Task: estimate the r2SCAN result for CoPdSn4 (P4/mmm).
Answer: average QTAIM charge of Co -0.46 e, average QTAIM charge of Pd -0.86 e and average QTAIM charge of Sn 0.33 e

Task: estimate the r2SCAN result for ScZrPd<sub>2</sub> (Cmcm, No. 63).
Answer: average QTAIM charge of Sc 1.59 e, average QTAIM charge of Zr 1.60 e and average QTAIM charge of Pd -1.60 e